DFT results

CrMo2N6W3 [C2/m] by PBE => unit-cell volume 239.4 Å³, number of atoms in the cell 24